First-principles data

Q: What does r2SCAN give for GaSn (space group P-6m2, No. 187)?
A: The volume is 23.2 Å³ per atom.

Q: What does r2SCAN+rVV10 give for SrAs2S4 (space group P1, No. 1)?
A: The gap slope with pressure is -66.7 meV/GPa, the computed gap slope with log volume is 1.64 eV, the computed least direct gap slope with log volume is 1.33 eV and the hydrostatic bulk modulus is 24.6 GPa.

In the lab, SiC (4H, P63mc) shows a band gap of 3.3 eV (indirect).
Task: estimate the DD-r2SCANH result for SiC (space group P42/mnm, No. 136).
Answer: computed band gap 3.34 eV

Q: What does r2SCAN give for Nb2RuAu (space group P4/mmm, No. 123)?
A: The unscreened plasma energy of free electrons is 5.74 eV, the least unscreened plasma energy over polarisations is 4.11 eV, the lowest plasmon is 12.07 eV, the plasmonic quality −ε1/ε2 at 633 nm is 0.12, the sunlight absorbed by an opaque piece is 34 % and the daylight through a 10 nm film is 16 %.

Task: estimate the SOGGA result for the (11-20) surface of TaNbW4 (space group P-3m1) (9.0 Å film).
Answer: work function 4.67 eV

Task: estimate the r2SCAN result for LaAg3Sb2(10-10) (space group P-3m1, No. 164) (16.0 Å thin film).
Answer: surface energy 0.80 J/m²

Q: What does r2SCAN give for ScHf2Sb (space group Cmcm, No. 63)?
A: The density is 9.76 g/cm³, the cohesive energy is 5.19 eV/atom and the states at Fermi level is 0.537 per eV per atom.

Q: What does r2SCAN+rVV10 give for Sr4AsP2 (space group I-42d, No. 122)?
A: The reflectance (450 nm) is 33 %, the reflectance (550 nm) is 20 %, the reflectance (633 nm) is 15 % and the reflectance (650 nm) is 14 %.

Task: estimate the r2SCAN+rVV10 with HSE06 band edges result for F-43m GaP(100) on Pna21 BiInO3(100).
Answer: valence offset (film less substrate) 1.42 eV

Task: estimate the r2SCAN with HSE06 band edges result for a Ta substitutional on Ti in tetragonal BaTiO3 (in the growth regime where the defect forms most readily) (remark: further charges may be stable; By its imaginary polar vibration the perfect crystal would distort at 0 K, and these numbers are for the undistorted form).
Answer: formation energy with Fermi level at valence band top (charge +1) -3.09 eV and formation energy with Fermi level at valence band top (charge 0) 0.22 eV

Task: estimate the r2SCAN+U result for Mg2FeNbO6 (space group R3) (at 300 K).
Answer: cubic forces at classical thermal displacements percent of harmonic 15, four phonon percent of heat carrying phonons scattering 4 and tunnelling percent of conductivity 5

Task: estimate the PBEsol+D3 result for a neutral Zn monovacancy (site 2 of 2) in Cd2HgZn2S5 (space group Cm, No. 8) (pure-element reservoirs, 30-atom supercell) (remark: doubtful: it includes the strain energy of another functional's geometry).
Answer: defect formation energy 4.15 eV

Task: estimate the r2SCAN result for CaIrGa3 (space group I4mm, No. 107).
Answer: plasma frequency 5.68 eV, rms Fermi velocity 7.15 ×10⁵ m/s, resistivity times mean free path 11.5 ×10⁻¹⁶ Ω m², lowest plasma frequency 5.17 eV, highest plasma frequency 5.91 eV and resistivity times mean free path along best axis 10.6 ×10⁻¹⁶ Ω m²

Task: estimate the r2SCAN with HSE06 band edges result for a C substitutional on N in Sr3WN4 (space group Pmn21, No. 31) (Wyckoff position 4b at (0.2, 0.69, 0.55), most favourable chemical potential limit for the defect) (remark: further charges may be stable).
Answer: formation energy with Fermi level in mid gap 2.10 eV

Q: What does r2SCAN give for the (001) surface of Y5Rh4Ir (space group P4/mmm) (ending in half a plane of Y over Rh, Y, Rh, Y and Ir)?
A: The outer atoms move out from slab middle (Y) is -0.24 Å.

Q: What does r2SCAN give for CuZn2F6 (space group P21/c, No. 14)?
A: The hole mass (at 4° from the normal to the ab plane) is 38 m_e.

Q: What does r2SCAN give for Ti5Ru (space group P4/mmm)?
A: The computed band gap is 0.00 eV.

Task: estimate the r2SCAN+U and HSE06 result for FeTaO4 (space group C2/m, No. 12).
Answer: strongest infrared line 466 cm-1, strongest infrared line's intensity 1721 km/mol, total infrared intensity 8243 km/mol and highest polar longitudinal frequency 1013 cm-1

Task: estimate the r2SCAN+U result for Na7Fe3O8 (space group P-1, No. 2).
Answer: mean Bader charge (Na) 0.86 e, mean Bader charge (Fe) 1.71 e and mean Bader charge (O) -1.40 e

Q: What does r2SCAN give for podlesnoite (BaCa2(CO3)2F2)?
A: The nearest neighbours (C–O) is 1.28 Å, the nearest neighbours (Ca–F) is 2.29 Å and the nearest neighbours (Ba–F) is 2.76 Å.

Task: estimate the r2SCAN+rVV10 result for BaCaCuGa (space group R3m).
Answer: bulk modulus 21 GPa

Q: What does LDA give for Mg2Cd4Y3Ag3 (space group Imm2) (remark: doubtful: it includes the strain energy of another functional's geometry)?
A: The energy of mixing from Mg2YAg and Cd2YAg in the F-43m structure is 2.395 meV/atom.

Q: What does r2SCAN give for wolframite InNbO4(001) (top layer O, then O and InNb)?
A: The surface energy is 1.40 J/m².

Task: estimate the vdW-DF3-opt1 result for NiIn2 (space group Fm-3m) (-1% biaxial strain in the (001) plane).
Answer: density of states within about 0.2 eV of the Fermi level 0.429 states/eV per atom, mean Fermi velocity 9.908 10⁵ m/s, energy relative to the unstrained cell 2.127 meV/atom and mean in-plane stress, positive in tension -1.684 GPa

Q: What does r2SCAN give for Ru4RhAl5(110) (space group P4/m, No. 83) (9.4 Å thin film)?
A: The density of states within about 0.2 eV of the Fermi level is 0.773 states/eV per atom.

Task: estimate the r2SCAN result for Na2CrHf2S6 (space group C2/m, No. 12).
Answer: energy above hull 7 meV/atom, cohesive energy 4.87 eV/atom, density 4.57 g/cm³ and formation energy with spin-orbit coupling -1.590 eV/atom

Task: estimate the HSE06 + spin-orbit coupling result for n-type carriers in La2GeWO8 (space group I-4, No. 82).
Answer: highest power factor over relaxation time (300 K) 8.8 ×10¹⁰ W/(m K² s), highest power factor over relaxation time (600 K) 14 ×10¹⁰ W/(m K² s) and highest power factor over relaxation time (900 K) 15 ×10¹⁰ W/(m K² s)

Q: What does r2SCAN give for Co2Ir (space group Cmcm, No. 63)?
A: The elastic constant (C11) is 367 GPa, the elastic constant (C12) is 212 GPa, the elastic constant (C13) is 130 GPa, the elastic constant (C22) is 378 GPa, the elastic constant (C23) is 162 GPa and the elastic constant (C33) is 434 GPa.

Q: What does r2SCAN give for Sr2PtTiO6 (space group P21/c, No. 14) (T = 600 K)?
A: The median free path (heat carriers) is 4.9 nm, the median speed (heat carriers) is 2.9 km/s and the median lifetime (heat carriers) is 1.8 ps.

Q: What does r2SCAN give for Sc2IrPt (space group Fm-3m, No. 225)?
A: The interband ε2 (0.5 eV) is 94, the interband ε2 (0.75 eV) is 38, the interband ε2 (1 eV) is 18, the interband ε2 (1.25 eV) is 13, the interband ε2 (1.5 eV) is 9.5 and the interband ε2 (2 eV) is 6.4.

Task: estimate the r2SCAN result for TiAl7 (space group Fm-3m, No. 225).
Answer: elastic constant (C11) 142 GPa, elastic constant (C12) 82.1 GPa and elastic constant (C44) 37.9 GPa

Q: What does r2SCAN give for CuGa2 on Ge(100)?
A: The interface energy is 0.73 J/m².